First-principles data

CAM-B3LYP predicts that trigonal BaSr2NiSi2O8 (P-3m1, no. 164) has a lowest optical phonon at the zone centre (negative if imaginary) of 45.38 cm⁻¹.
SOGGA gives cubic ordered Mo0.75W0.25 (Fm-3m, no. 225) a lowest optical phonon at the zone centre (negative if imaginary) of 184.0 cm⁻¹.
vdW-DF3-opt1 predicts that tetragonal AuAlSiSe4 (I-4, no. 82) has a lowest optical phonon at the zone centre (negative if imaginary) of 35.01 cm⁻¹.
SOGGA predicts that tetragonal Fr2CaH4 (I4/mmm, no. 139) has a lowest optical phonon at the zone centre (negative if imaginary) of 40.17 cm⁻¹, a mean electronic relative permittivity of 3.875, a long-wavelength refractive index (mean over directions) of 1.968 and a birefringence (extraordinary less ordinary index) of -0.026.